Simulation summary

| compound | symmetry | case | functional | result |
|---|---|---|---|---|
| monoclinic FeAuTe4 | C2/m | - | r2SCAN+rVV10 | n(Te 5p) per atom summed over filled states 4.3; Te 5p-band center vs. EF (occupied states) -3.35 eV |
| tetragonal Ba2InAl7 | P-4m2 | - | r2SCAN meta-GGA | B0 52 GPa |
| monoclinic PdP4 | P21/c | - | r2SCAN meta-GGA | ΔHf -0.25 eV/atom |
| tetragonal RbNdTe4 | P4/nbm | temperature: 300 K | r2SCAN+rVV10 | phonon frequency at 50% of cumulative κ_lat (grain size 100 nm) 38 cm^-1; phonon frequency at 90% of cumulative κ_lat (grain size 100 nm) 79 cm^-1 |